Simulation summary

Q: What does r²SCAN+rVV10 give for Cs<sub>2</sub>RbGe<sub>2</sub>Cl<sub>7</sub> in C2/m, no. 12?
A: The energy above hull is 26 meV/atom, the cohesive energy is 3.33 eV/atom and the density is 3.25 g/cm³.

Task: estimate the r2SCAN result for K2OsO3 in P63/m.
Answer: energy above hull 43 meV/atom, cohesive energy 4.50 eV/atom, density 4.10 g/cm³ and formation energy with spin-orbit coupling -1.432 eV/atom

Q: What does r²SCAN+rVV10 give for C8H6CaO5 in P21/c?
A: The energy above hull is 144 meV/atom, the cohesive energy is 5.44 eV/atom and the density is 1.73 g/cm³.

Task: estimate the r²SCAN+U result for SrMnO<sub>2</sub>I in Cmcm, no. 63.
Answer: energy above hull 0.0 meV/atom, density 4.64 g/cm³ and formation energy with spin-orbit coupling -2.308 eV/atom